Formula	Symmetry	Functional	Result
Cu2CdSn3S8	R-3m	r2SCAN with spin–orbit coupling	VB spin splitting 0.00 meV; valence-band spin-splitting strength α_v 0.00 eV Å; conduction-band spin splitting 0.00 meV; spin-splitting coefficient α_CB 0.00 eV Å
C5H6ClN3O3	No. 14	r2SCAN with spin–orbit coupling	VB spin splitting 0.00 meV; valence-band spin-splitting strength α_v 0.00 eV Å; conduction-band spin splitting 0.00 meV; spin-splitting coefficient α_CB 0.00 eV Å
In2SnBr2Cl2	No. 12	r2SCAN with spin–orbit coupling	VB spin splitting 0.00 meV; valence-band spin-splitting strength α_v 0.00 eV Å; conduction-band spin splitting 0.00 meV; spin-splitting coefficient α_CB 0.00 eV Å
C12H15ClN2O5	No. 2	r2SCAN with spin–orbit coupling	VB spin splitting 0.00 meV; valence-band spin-splitting strength α_v 0.00 eV Å; conduction-band spin splitting 0.00 meV; spin-splitting coefficient α_CB 0.00 eV Å
BaPb2Te3	No. 71	r2SCAN with spin–orbit coupling	VB spin splitting 0.00 meV; valence-band spin-splitting strength α_v 0.00 eV Å; conduction-band spin splitting 0.00 meV; spin-splitting coefficient α_CB 0.00 eV Å
Ag2SiSe3	Cmc21	r2SCAN with spin–orbit coupling	VB spin splitting 26 meV; valence-band spin-splitting strength α_v 0.15 eV Å; conduction-band spin splitting 0.00 meV
BaGa2O4	No. 40	r2SCAN with spin–orbit coupling	VB spin splitting 0.00 meV; conduction-band spin splitting 0.00 meV
ordered Ga0.5Al0.5Te	No. 187	r2SCAN with spin–orbit coupling	VB spin splitting 0.00 meV; conduction-band spin splitting 23 meV; spin-splitting coefficient α_CB 0.55 eV Å
CsAuCl2	No. 194	r2SCAN with spin–orbit coupling	VB spin splitting 0.00 meV; valence-band spin-splitting strength α_v 0.00 eV Å; conduction-band spin splitting 0.00 meV; spin-splitting coefficient α_CB 0.00 eV Å
AlTaO4	No. 65	r2SCAN with spin–orbit coupling	VB spin splitting 0.00 meV; valence-band spin-splitting strength α_v 0.00 eV Å; conduction-band spin splitting 0.00 meV; spin-splitting coefficient α_CB 0.00 eV Å
ordered CsI0.375Br0.625	No. 166	r2SCAN with spin–orbit coupling	VB spin splitting 0.00 meV; valence-band spin-splitting strength α_v 0.00 eV Å; conduction-band spin splitting 0.00 meV; spin-splitting coefficient α_CB 0.00 eV Å
C24H30F8N2O6	No. 2	r2SCAN with spin–orbit coupling	VB spin splitting 0.00 meV; valence-band spin-splitting strength α_v 0.00 eV Å; conduction-band spin splitting 0.00 meV; spin-splitting coefficient α_CB 0.00 eV Å
CsLi2Br3	Pbcn	r2SCAN with spin–orbit coupling	VB spin splitting 0.00 meV; valence-band spin-splitting strength α_v 0.00 eV Å; conduction-band spin splitting 0.00 meV; spin-splitting coefficient α_CB 0.00 eV Å
Cs4HCl2F	No. 10	r2SCAN with spin–orbit coupling	VB spin splitting 0.00 meV; valence-band spin-splitting strength α_v 0.00 eV Å; conduction-band spin splitting 0.00 meV; spin-splitting coefficient α_CB 0.00 eV Å
Ba3LaRhO6	No. 167	r2SCAN with spin–orbit coupling	VB spin splitting 0.00 meV; valence-band spin-splitting strength α_v 0.00 eV Å; conduction-band spin splitting 0.00 meV; spin-splitting coefficient α_CB 0.00 eV Å
C16H12O5Zn	P2/c	r2SCAN with spin–orbit coupling	VB spin splitting 0.00 meV; valence-band spin-splitting strength α_v 0.00 eV Å; conduction-band spin splitting 0.00 meV; spin-splitting coefficient α_CB 0.00 eV Å